## Ba5Pd2O9 (P321)
r2SCAN results
volume of the conventional unit cell: 793.9 Å³
number of atoms in the cell: 48

## CoMnNi (I4mm)
PBEsol results
volume of the conventional unit cell (6 atoms): 63.65 Å³